[DFT-r2SCAN] tetragonal ScNi2B2 (I4/mmm): magnon bandwidth = 170 meV